First-principles data

GaAl4P5 (Cm)
functional: DFT-r2SCAN
unit cell volume: 408.9 Å³
number of formula units Z: 2

CuDyRb2Se3 (P6_3/mmc, no. 194)
functional: DFT-r2SCAN
unit cell volume: 400.8 Å³
number of atoms in the cell: 14
volume per atom: 28.63 Å³

BTeOF7 (P-1, no. 2)
functional: r²SCAN+D4
volume of the conventional unit cell: 273.2 Å³
number of atoms in the cell: 20

orthorhombic cesium tin tribromide (Pnma, no. 62)
functional: DFT-PBEsol
cell volume (Z = 4): 715.3 Å³
volume per atom: 35.77 Å³

ordered WS1.5Se0.5 (Cm, no. 8)
functional: GFN1-xTB (tight binding)
remark: doubtful: it relaxed to a cell whose proportions differ from the given one's by over 8%
unit-cell volume (12 atoms): 207.9 Å³

Zr2HfSc (P4/mmm, no. 123)
functional: DFT-r2SCAN
unit cell volume: 92.68 Å³
number of atoms in the cell: 4
volume per atom: 23.17 Å³

Au3NbTa (Cmcm, no. 63)
functional: r²SCAN-L
volume of the unit cell: 354.7 Å³
number of atoms in the cell: 20

NaCl-type sodium iodide
functional: DFT-PBE
cell volume V (Z = 4): 279.3 Å³